DFT results

Formula & Space group & Method & Result \\
\hline
KLiGa2Br8 & R-3 & r²SCAN+rVV10 & density of states effective mass for electrons 0.50 m0; CB effective density of states at 300 K 8.7e+18 cm^-3; ΔE to next CB 0.39 eV; effective mass of holes 5.6 m0; hole DOS mass m$_{dh}$ 15 m0; 300 K effective density of valence-band states N$_V$ 1.4e+21 cm^-3 \\
K$_5$H$_3$Br$_2$ & C2/m & r²SCAN+rVV10 & density of states effective mass for electrons 0.72 m0; CB effective density of states at 300 K 1.5e+19 cm^-3; ΔE to next CB 0.93 eV; effective mass of holes 7.1 m0; hole DOS mass m$_{dh}$ 10 m0; 300 K effective density of valence-band states N$_V$ 8.5e+20 cm^-3 \\
Ti$_2$Ni$_2$GaBi & I-42d & r²SCAN & density of states effective mass for electrons 1.2 m0; CB effective density of states at 300 K 3.5e+19 cm^-3; ΔE to next CB 0.00 eV; effective mass of holes 1.4 m0; hole DOS mass m$_{dh}$ 4.4 m0; 300 K effective density of valence-band states N$_V$ 2.3e+20 cm^-3 \\
spinel CuFeCr$_4$S$_8$ & - & r²SCAN & density of states effective mass for electrons 2.7 m0; CB effective density of states at 300 K 1.1e+20 cm^-3; energy distance to the next-lowest conduction band with the same spin orientation 0.00 eV; ΔE from CBM to opposite-spin CBM 0.66 eV; effective mass of holes 0.67 m0; hole DOS mass m$_{dh}$ 1.1 m0 \\
ZnC$_2$O$_4$·4H$_2$O & P3$_1$21 & r²SCAN+rVV10 & density of states effective mass for electrons 9.4 m0; CB effective density of states at 300 K 7.3e+20 cm^-3; ΔE to next CB 0.00 eV; effective mass of holes 15 m0; hole DOS mass m$_{dh}$ 16 m0; 300 K effective density of valence-band states N$_V$ 1.7e+21 cm^-3 \\
YBiMoO$_6$ & P-31c & r²SCAN & density of states effective mass for electrons 1.9 m0; CB effective density of states at 300 K 6.5e+19 cm^-3; ΔE to next CB 0.49 eV; effective mass of holes 0.56 m0; hole DOS mass m$_{dh}$ 0.55 m0; 300 K effective density of valence-band states N$_V$ 1e+19 cm^-3 \\
Na3PdCr2S6 & C2/m & r²SCAN & density of states effective mass for electrons 6.2 m0; CB effective density of states at 300 K 3.8e+20 cm^-3; energy distance to the next-lowest conduction band with the same spin orientation 0.11 eV; effective mass of holes 1.7 m0; hole DOS mass m$_{dh}$ 2.7 m0; 300 K effective density of valence-band states N$_V$ 1.1e+20 cm^-3 \\
K$_3$Zn$_2$NiF$_9$ & P-3m1 & r²SCAN+U & density of states effective mass for electrons 12 m0; CB effective density of states at 300 K 1e+21 cm^-3; energy distance to the next-lowest conduction band with the same spin orientation 0.00 eV; effective mass of holes 1.2 m0; hole DOS mass m$_{dh}$ 2.6 m0; 300 K effective density of valence-band states N$_V$ 1.1e+20 cm^-3 \\
Cs$_2$TlCeF$_6$ & Fm-3m & r²SCAN+U & density of states effective mass for electrons 9.5 m0; CB effective density of states at 300 K 7.3e+20 cm^-3; energy distance to the next-lowest conduction band with the same spin orientation 0.00 eV; ΔE from CBM to opposite-spin CBM 0.17 eV; hole DOS mass m$_{dh}$ 29 m0; 300 K effective density of valence-band states N$_V$ 4e+21 cm^-3 \\
K$_2$CuF$_8$ & C2/m & r²SCAN & density of states effective mass for electrons 5.3 m0; CB effective density of states at 300 K 3.1e+20 cm^-3; energy distance to the next-lowest conduction band with the same spin orientation 2.00 eV; ΔE from CBM to opposite-spin CBM 0.53 eV; effective mass of holes 38 m0; hole DOS mass m$_{dh}$ 19 m0 \\
Ga2PoSe4 & I4/m & r²SCAN+rVV10 & density of states effective mass for electrons 0.71 m0; CB effective density of states at 300 K 1.5e+19 cm^-3; ΔE to next CB 0.65 eV; effective mass of holes 0.82 m0; hole DOS mass m$_{dh}$ 1.3 m0; 300 K effective density of valence-band states N$_V$ 3.6e+19 cm^-3 \\
dicobalt diphosphate (Co$_2$P$_2$O$_7$) & P-1 & r²SCAN+U & density of states effective mass for electrons 16 m0; CB effective density of states at 300 K 1.6e+21 cm^-3; energy distance to the next-lowest conduction band with the same spin orientation 0.00 eV; effective mass of holes 7.8 m0; hole DOS mass m$_{dh}$ 10 m0; 300 K effective density of valence-band states N$_V$ 8.1e+20 cm^-3 \\
BaLaAgSe$_3$ & Pnma & r²SCAN+rVV10 & density of states effective mass for electrons 1.5 m0; CB effective density of states at 300 K 4.8e+19 cm^-3; ΔE to next CB 0.00 eV; effective mass of holes 0.89 m0; hole DOS mass m$_{dh}$ 0.86 m0; 300 K effective density of valence-band states N$_V$ 2e+19 cm^-3 \\
C$_{10}$H$_{20}$N$_2$NiS$_4$ & P2$_1$/c & r²SCAN+rVV10 & density of states effective mass for electrons 12 m0; CB effective density of states at 300 K 1e+21 cm^-3; ΔE to next CB 0.00 eV; effective mass of holes 12 m0; hole DOS mass m$_{dh}$ 10 m0; 300 K effective density of valence-band states N$_V$ 8e+20 cm^-3 \\
C12H15ClN2O5 & P-1 & r²SCAN+rVV10 & density of states effective mass for electrons 11 m0; CB effective density of states at 300 K 8.9e+20 cm^-3; ΔE to next CB 0.04 eV; effective mass of holes 7.1 m0; hole DOS mass m$_{dh}$ 7.2 m0; 300 K effective density of valence-band states N$_V$ 4.9e+20 cm^-3 \\
CsFeSbF$_6$ & P1 & r²SCAN+U & density of states effective mass for electrons 4.2 m0; CB effective density of states at 300 K 2.1e+20 cm^-3; energy distance to the next-lowest conduction band with the same spin orientation 0.19 eV; ΔE from CBM to opposite-spin CBM 0.11 eV; hole DOS mass m$_{dh}$ 24 m0; 300 K effective density of valence-band states N$_V$ 3e+21 cm^-3 \\